Compound & Symmetry & Functional & Result \\
\hline
Sr$_{2}$Mg$_{2}$HfScPt$_{4}$ & No. 21 & HSE06 & unit-cell volume (20 atoms) 451.8 Å³ \\
TlTaO$_{3}$ & No. 160 & r2SCAN+rVV10 & unit-cell volume (hexagonal axes) 896.4 Å³; number of formula units Z 12 \\
PdInNiSn$_{2}$ & No. 156 & optB86b-vdW & unit-cell volume 98.87 Å³; number of formula units Z 1 \\
aluminum monoselenide (AlSe) & No. 12 & LDA & unit-cell volume 197.1 Å³; number of atoms in the cell 8; volume per atom 24.64 Å³ \\